r²SCAN gives Al3Ga2As3Sb2 [Imm2] a lowest optical phonon frequency at Γ (imaginary shown as negative) of 55.21 cm⁻¹.

r²SCAN gives CrPd14Ge [P4/mmm] a nearest-neighbour Pd–Ge distance of 2.71 Å, a first-neighbor distance r(Pd–Pd) of 2.71 Å and a nearest-neighbour Cr–Pd distance of 2.72 Å.

r²SCAN+rVV10 predicts that Sn2BaS3 [P21/m] (for T = 300 K) has a κ_L along a of 0.99 W/mK, a lattice contribution to the b-axis thermal conductivity of 0.92 W/mK and a κ_ph ∥ c of 0.91 W/mK.

r²SCAN predicts that a neutral missing germanium atom (V_Ge) in GaSrGe [P63/mmc] (Ge-rich growth conditions) has a formation energy without structural relaxation of 2.19 eV.

r²SCAN+rVV10 predicts that HgBe2Se3 [C2221] has a cell volume per atom of 20.5 Å³/atom.

PBEsol predicts that Ti2CrN [R3m] has a calculated E_gap of 0.00 eV.

r²SCAN gives TiHfSbAs [P-3m1] an electric field gradient V_zz at Hf of -5.61 ×10²¹ V/m², a η of the EFG at Hf of 0.00, a Hf NQCC (absolute value) of 457 MHz, a highest Hf NQR frequency of 98.0 MHz, an electric field gradient V_zz at Ti of -1.11 ×10²¹ V/m² and a η of the EFG at Ti of 0.00.

SCAN gives TlLi2AsS4 [I-42m] (remark: doubtful) a direction-averaged hole mass m_h (harmonic mean) of 0.546 m₀.